DFT results

| formula | symmetry | functional | result |
|---|---|---|---|
| Sc2CuAg intermetallic | P4/mmm, #123 | r2SCAN | nearest-neighbour Sc–Cu distance 2.81 angstrom; nearest-neighbour Sc–Ag distance 2.95 angstrom |
| Sr3Mg2Ga9 intermetallic | Immm, #71 | r2SCAN | Ga–Ga nearest-neighbor distance 2.63 angstrom; nearest-neighbour Mg–Ga distance 2.82 angstrom; nearest-neighbour Sr–Ga distance 3.22 angstrom |